Calculated properties

CsCl-type RhHo
functional: r2SCAN+D4
conventional cell volume: 38.26 Å³
number of formula units Z: 1

RuIr in C2/m, no. 12
functional: PBEsol
conventional cell volume (8 atoms): 109.5 Å³

GaLa in P21/m, no. 11
functional: HSE06
conventional cell volume: 113.4 Å³
number of formula units Z: 2
volume per atom: 28.36 Å³

NiVSi in P-62m, no. 189
functional: SevenNet-l3i5 (machine-learned potential)
remark: not the ground state
conventional cell volume (Z = 3): 109.8 Å³
volume per atom: 12.20 Å³

HfSr2S4 in Pbca, no. 61
functional: r2SCAN+rVV10
conventional cell volume (28 atoms): 718.5 Å³

ZrSiO4 in F-43m
functional: PBE
remark: doubtful
conventional cell volume: 570.4 Å³
number of atoms in the cell: 24

CuCrO4 in Cmcm
functional: r2SCAN+U+rVV10
conventional cell volume: 276.5 Å³
number of formula units Z: 4
volume per atom: 11.52 Å³

ScLaSe2 in R-3m, no. 166
functional: PBEsol
conventional cell volume (hexagonal axes): 278.2 Å³
number of atoms in the cell: 12
volume per atom: 23.18 Å³

Fe4LuBaO7 in I-4, no. 82
functional: MACE-MPA-0 (machine-learned potential)
conventional cell volume: 369.4 Å³
number of atoms in the cell: 26
volume per atom: 14.21 Å³

RhLaP in I41md, no. 109
functional: BEEF-vdW
conventional cell volume (12 atoms): 250.0 Å³

Ga5ZnTi4 in P4/m, no. 83
functional: r2SCAN
conventional cell volume: 154.3 Å³
number of formula units Z: 1
volume per atom: 15.43 Å³

ZnNiSi2O6 in C2/c
functional: r2SCAN+U
conventional cell volume (40 atoms): 430.8 Å³

Zn2Cd3MgTe6 in Cm, no. 8
functional: r2SCAN
conventional cell volume: 784.8 Å³
number of atoms in the cell: 24
volume per atom: 32.70 Å³

BaSe3 in P-421m, no. 113
functional: r2SCAN
conventional cell volume: 231.9 Å³
number of atoms in the cell: 8

InMn2Ge in I4mm, no. 107
functional: r2SCAN+rVV10
conventional cell volume: 141.1 Å³
number of formula units Z: 2

Tb4TlSe3 in I4/mmm, no. 139
functional: r2SCAN+rVV10
conventional cell volume (Z = 2): 404.0 Å³

MgBa5 in C2/m, no. 12
functional: r2SCAN+SOC
conventional cell volume: 695.1 Å³
number of atoms in the cell: 12
volume per atom: 57.93 Å³

Nb2TaN3 in P63mc, no. 186
functional: MACE-MPA-0 (machine-learned potential)
conventional cell volume: 154.1 Å³
number of atoms in the cell: 12

Fe3Mo3ZrGe6 in Cmm2, no. 35
functional: PET-OMat-S (machine-learned potential)
remark: not the ground state
conventional cell volume (Z = 2): 403.2 Å³

NbTiMo2N4 in Pmmm, no. 47
functional: PBEsol
conventional cell volume (Z = 1): 79.12 Å³

FeCdF4 in P2/c, no. 13
functional: r2SCAN+U
conventional cell volume: 159.0 Å³
number of atoms in the cell: 12

Sn4Cu2VZr in P4mm, no. 99
functional: HSE12s
conventional cell volume: 150.8 Å³
number of formula units Z: 1

SbTeI in P3m1, no. 156
functional: r2SCAN+rVV10
conventional cell volume: 109.2 Å³
number of atoms in the cell: 3

FeV3 in Pm-3n, no. 223
functional: HSE06
conventional cell volume: 96.13 Å³
number of atoms in the cell: 8
volume per atom: 12.02 Å³

Pt2SbTe2 in P63/mmc
functional: r2SCAN+D4
conventional cell volume (10 atoms): 233.2 Å³

RbZnP in P63/mmc
functional: LDA
conventional cell volume: 146.2 Å³
number of atoms in the cell: 6

ScLiS2 in Pm, no. 6
functional: r2SCAN
conventional cell volume (Z = 5): 361.6 Å³

Rh4CoHf5 in P4/mmm, no. 123
functional: r2SCAN
conventional cell volume: 169.9 Å³
number of formula units Z: 1
volume per atom: 16.99 Å³

In2LiNaSe4 in I-4, no. 82
functional: PET-OMat-S (machine-learned potential)
conventional cell volume: 472.4 Å³
number of formula units Z: 2

Ga2Au2ScY in C2/m, no. 12
functional: PET-MAD-S 1.6 (machine-learned potential)
conventional cell volume (12 atoms): 232.9 Å³
volume per atom: 19.41 Å³

FeCo2NiB2 in Fmm2
functional: PBEsol
conventional cell volume: 204.0 Å³
number of atoms in the cell: 24

Zn4CdS3Te2 in Imm2, no. 44
functional: PET-OMat-S+D3(BJ) (machine-learned potential)
conventional cell volume: 477.1 Å³
number of atoms in the cell: 20
volume per atom: 23.86 Å³